Computed values

NiCr3Cu4O8 (#12) / PBE+U / cell volume (32 atoms): 330.9 Å³
InPtTa (#216) / HSE06 hybrid DFT / cell volume (12 atoms): 239.7 Å³
rock-salt SrO (Fm-3m) / PET-MAD-S 1.6 (machine-learned potential) / cell volume (8 atoms): 137.7 Å³ / volume per atom: 17.22 Å³
ZnAg2SiSSe3 (#8) / PET-OMAD-S (machine-learned potential) / cell volume (Z = 2): 362.0 Å³
Al2NiCo (#4) / PET-OMat-S (machine-learned potential) / cell volume (8 atoms): 97.51 Å³
PtSi29N40 (#1) / r2SCAN0 / cell volume: 721.0 Å³ / number of atoms in the cell: 70 / volume per atom: 10.30 Å³
PdRuZr2 (#225) / PET-OMAD-S (machine-learned potential) / cell volume (Z = 4): 279.6 Å³ / volume per atom: 17.48 Å³
rock-salt lithium bromide (#225) / r2SCAN meta-GGA / cell volume (8 atoms): 166.1 Å³
PtCd2 (Fm-3m) / DFT (PBE) / cell volume (Z = 4): 267.0 Å³
tungsten triselenide (#11) / rVV10 / cell volume (8 atoms): 172.7 Å³ / volume per atom: 21.59 Å³
SnPdAg2 (#156) / PET-OMAD-S (machine-learned potential) / cell volume: 71.98 Å³ / number of atoms in the cell: 4
Sr2Pd2Ge (Fdd2) / r2SCAN meta-GGA / cell volume: 956.8 Å³ / number of atoms in the cell: 40 / volume per atom: 23.92 Å³
AgIn5 (P4/mmm) / DFT (PBEsol) / cell volume (6 atoms): 142.1 Å³
Rb3AgPu2Se6 (C2/m) / r2SCAN+rVV10 / cell volume (24 atoms): 721.4 Å³
GaCr (#141) / DFT (PBEsol) (remark: not the ground state) / cell volume: 225.8 Å³ / number of atoms in the cell: 16
PtSrTeO6 (#149) / DFT-LDA / cell volume (9 atoms): 122.3 Å³
cubic perovskite AgMgF3 (#221) / DFT (PBE) / cell volume: 62.93 Å³ / number of atoms in the cell: 5 / volume per atom: 12.59 Å³
Pt2Ta (#71) / PET-MAD-S 1.6 (machine-learned potential) / cell volume (Z = 2): 94.93 Å³
C7H8Cl2O4 (#5) / rVV10 / cell volume: 924.0 Å³ / number of formula units Z: 4 / volume per atom: 11.00 Å³
Sn2PtSrGe (#107) / r2SCAN meta-GGA / cell volume: 241.9 Å³ / number of atoms in the cell: 10
Si2ON2 (Pnma) / r2SCAN meta-GGA / cell volume (20 atoms): 252.8 Å³ / volume per atom: 12.64 Å³
VNaAs (#129) / r2SCAN+rVV10 / cell volume: 114.0 Å³ / number of atoms in the cell: 6
AgInS2 (C2/m) / PBE0 / cell volume: 193.2 Å³ / number of atoms in the cell: 8
SiGe (#156) / DFT (PBE) / cell volume: 175.5 Å³ / number of formula units Z: 4
Sb (Pm-3m) / r2SCAN meta-GGA / cell volume: 29.62 Å³ / number of atoms in the cell: 1
lutetium arsenate (#63) / DFT (PBE) / cell volume: 349.7 Å³ / number of atoms in the cell: 24
zinc(II) selenide (#160) / r2SCAN meta-GGA / cell volume (hexagonal axes, 18 atoms): 409.5 Å³ / volume per atom: 22.75 Å³
TiSSe (#156) / PBE+D3(BJ) / cell volume (3 atoms): 58.10 Å³
cubic perovskite TlMnCl3 (Pm-3m) / BLYP / cell volume: 136.2 Å³ / number of formula units Z: 1 / volume per atom: 27.23 Å³
AlScBe3PbO7 (#36) / r2SCAN meta-GGA / cell volume: 514.8 Å³ / number of atoms in the cell: 52
Ti4Mg3O8 (#71) / r2SCAN+U / cell volume: 307.5 Å³ / number of formula units Z: 2
Ag3LaSb2 (#129) / r2SCAN+rVV10 / cell volume: 1675 Å³ / number of formula units Z: 12